Simulation summary

Ac2SbAs [P63/mmc] | r2SCAN+rVV10 | magnetic moment: 0.00 μB per formula unit